Tl3GeTe3 (space group P-1) / the Wannier-Mott model (on r2SCAN's masses and permittivity) (remark: by the Wannier-Mott model) / computed electron–hole binding energy counted in the optical gap E_opt 0.03 eV